Formula & Space group & Case & Theory & Remark & Result \\
\hline
Ca3Al3NbSi2O14 & P321 & - & HSE06 & - & atomic volume 11.9 A^3/atom \\
orthorhombic RhPt$_{2}$Zn & Cmmm, No. 65 & - & r2SCAN & - & Rh 4d electron count per atom (filled states) 8.3; band center ε_4d − E$_{F}$ of occupied Rh states -2.66 eV; Pt 5d electron count per atom (filled states) 9.0; band center ε_5d − E$_{F}$ of occupied Pt states -3.58 eV; Zn 3d electron count per atom (filled states) 10; band center ε_3d − E$_{F}$ of occupied Zn states -7.35 eV \\
CdI2-type CaI2 & P-3m1 & sheet, 2 layers & HSE12 & - & calculated smallest valence-to-conduction band gap at the same k-point 5.827 eV \\
film of In(101) on lithium niobate-type LiNbO$_{3}$(11$\bar{2}$0) & - & - & r2SCAN+rVV10 with HSE06 band edges & - & electron barrier height 0.524 eV \\
monoclinic CoNi$_{2}$ & C2/c, No. 15 & - & r2SCAN & - & smallest cobalt–cobalt separation d$_{min}$ 2.44 angstrom; smallest nickel–nickel separation d$_{min}$ 2.45 angstrom \\
SnTa2O6 & C2/c & interstitial O & r2SCAN with HSE06 band edges & further charges may be stable & (0/2-) transition level above the valence band 1.58 eV; (0/2-) transition level below the conduction band 1.45 eV \\
tetragonal K$_{4}$FeSe$_{4}$ & P4$_{2}$/nmc, No. 137 & - & r2SCAN+rVV10 & - & K 3p electron count per atom (filled states) 6.0; band center ε_3p − E$_{F}$ of occupied K states -13.51 eV; Fe 3d electron count per atom (filled states) 6.3; band center ε_3d − E$_{F}$ of occupied Fe states -3.73 eV; Se 4p electron count per atom (filled states) 5.0; band center ε_4p − E$_{F}$ of occupied Se states -1.56 eV \\
monoclinic K$_{2}$Te$_{4}$O$_{9}$ & P2$_{1}$/c, No. 14 & - & r2SCAN & - & hull distance 0.0 meV atom⁻¹; cohesive energy E$_{c}$ 3.75 eV atom⁻¹; theoretical density 4.67 g/cm^3; DFT+SOC formation energy -1.317 eV atom⁻¹ \\
h-BaTiO$_{3}$ & - & Ti vacancy, 4f (1/3, 2/3, z) with z = 0.65, growth limit where the defect's ΔH$_{f}$ is lowest & r2SCAN with HSE06 band edges & The perfect crystal gains by a distortion that a defect or a carrier set off in another calculation, so it is probably unstable at 0 K, and these numbers are for the undistorted form & ΔH$_{f}$ (E$_{F}$ = E$_{VBM}$ + E$_{g}$/2) 1.32 eV \\
rhombohedral YAl$_{2}$CNO & R$\bar{3}$m, No. 166 & - & MACE-MPA-0 (machine-learned potential) & without LO-TO splitting & maximum zone-center phonon frequency (no LO-TO splitting) 713 1/cm \\
orthorhombic ScGe$_{2}$ & Cmcm, No. 63 & - & r2SCAN & - & room-temperature resistivity 19.0 μΩ·cm \\
cubic NaCaP & F$\bar{4}$3m, No. 216 & - & LDA & - & Voigt–Reuss–Hill shear modulus 25.46 GPa; isotropic Young's modulus in the Voigt–Reuss–Hill (VRH) scheme 63.76 GPa; second-order elastic constant C$_{11}$ 83.66 GPa; second-order elastic constant C$_{12}$ 22.46 GPa; second-order elastic constant C$_{44}$ 22.51 GPa \\
Fe2Ni3Ir5 & C2/m & - & r2SCAN & - & mean Bader basin volume V$_{Bader}$ of Fe 9.7 Å^3; mean Bader basin volume V$_{Bader}$ of Ni 10.1 Å^3; mean Bader basin volume V$_{Bader}$ of Ir 15.6 Å^3 \\
MnZr4Te8 & C2/m & - & r2SCAN+rVV10 & - & bulk modulus B 42 GPa \\
Ag4PoSe & Amm2 & - & HSE06 & - & calculated E$_{g}$^dir 0.14 eV; calculated E$_{g}$ (with SOC) 0.00 eV \\
orthorhombic SrZn$_{2}$Al$_{5}$ & Immm, No. 71 & - & r2SCAN & - & mean Bader effective charge Q$_{B}$ of Sr 1.33 e; mean Bader effective charge Q$_{B}$ of Zn -1.55 e; mean Bader effective charge Q$_{B}$ of Al 0.35 e \\